* Sc2Pd2Al [Immm, no. 71]: r²SCAN C11 184 GPa, C12 84.8 GPa, C13 96.2 GPa, C22 238 GPa, C23 62.4 GPa, C33 154 GPa
* La2Ir4ZnAs3 [P-4m2, no. 115]: r²SCAN C11 237 GPa, C12 111 GPa, C13 135 GPa, C33 235 GPa, C44 71.9 GPa, C66 61.6 GPa
* AgCrOF4 [P-1, no. 2]: r2SCAN+U C44 55.3 GPa, C55 22.3 GPa, C66 30.0 GPa, C14 -26.4 GPa, C15 6.1 GPa, C16 -5.9 GPa
* LaNiIn2 [Cmcm, no. 63]: r²SCAN C11 119 GPa, C12 59.9 GPa, C13 77.6 GPa, C22 79.7 GPa, C23 47.8 GPa, C33 110 GPa
* Fe2Ni8Rh [C2/m, no. 12]: r²SCAN C44 143 GPa, C55 68.5 GPa, C66 144 GPa, C15 -23.8 GPa, C25 5.3 GPa, C35 25.1 GPa
* Ag5Zn2Ga2 [P-1, no. 2]: r²SCAN C11 129 GPa, C12 69.9 GPa, C13 83.5 GPa, C22 144 GPa, C23 83.0 GPa, C33 91.9 GPa
* ordered LaAgGe0.5Si0.5 [P-6m2, no. 187]: r²SCAN C11 155 GPa, C12 59.3 GPa, C13 45.6 GPa, C33 106 GPa, C44 41.4 GPa
* LiFePtO4 [Imma]: r2SCAN+U C11 199 GPa, C12 63.1 GPa, C13 79.6 GPa, C22 252 GPa, C23 92.5 GPa, C33 175 GPa
* Sc6GeS4 [Cmcm]: r²SCAN C55 51.3 GPa, C66 80.9 GPa
* ScMo2O6 [P2_1, no. 4]: r2SCAN+U C44 130 GPa, C55 85.7 GPa, C66 172 GPa, C15 34.4 GPa, C25 -12.0 GPa, C35 17.7 GPa
* TaCuGa2 [P4/mmm, no. 123]: r²SCAN C11 260 GPa, C12 107 GPa, C13 108 GPa, C33 274 GPa, C44 85.2 GPa, C66 102 GPa
* SrW2O6 [C2/m, no. 12]: r2SCAN+U C44 35.9 GPa, C55 39.7 GPa, C66 56.4 GPa, C15 -16.8 GPa, C25 10.1 GPa, C35 0.6 GPa
* TiSnTe6 [C2/m]: r2SCAN+rVV10 C44 23.0 GPa, C55 9.3 GPa, C66 9.7 GPa, C15 0.8 GPa, C25 -1.2 GPa, C35 -4.2 GPa
* TbAsS [Pnma, no. 62]: r²SCAN C44 98.2 GPa, C55 45.5 GPa, C66 45.8 GPa
* NiInS2 [Cc, no. 9]: r²SCAN C46 -2.9 GPa
* ordered Mg0.75Zn0.25In3 [P4/mmm, no. 123]: r²SCAN C11 59.8 GPa, C12 38.5 GPa, C13 37.0 GPa, C33 63.4 GPa, C44 5.4 GPa, C66 8.5 GPa
* RbAg3Te2 [C2/m]: r2SCAN+rVV10 (remark: elastically unstable) C46 9.6 GPa
* MgZn11Al [C2/m, no. 12]: r²SCAN C11 102 GPa, C12 64.2 GPa, C13 66.8 GPa, C22 128 GPa, C23 67.6 GPa, C33 124 GPa
* Mg4Pd3 [R-3, no. 148]: r²SCAN C15 17.3 GPa
* LaPS4 [P2_1/m, no. 11]: r2SCAN+rVV10 C46 2.7 GPa
* Cu8Ge3 [C2/m, no. 12]: r²SCAN C46 -9.0 GPa
* LiIn(CN2)2 [Pbcn, no. 60]: r²SCAN C11 304 GPa, C12 51.4 GPa, C13 43.1 GPa, C22 82.8 GPa, C23 35.4 GPa, C33 98.7 GPa
* Mn6CoNi [P4/mmm, no. 123]: r²SCAN C11 246 GPa, C12 15.8 GPa, C13 84.4 GPa, C33 185 GPa, C44 122 GPa, C66 46.4 GPa
* Zr2Rh4Pt2B [I4/mmm, no. 139]: r²SCAN C11 385 GPa, C12 148 GPa, C13 182 GPa, C33 357 GPa, C44 93.3 GPa, C66 81.8 GPa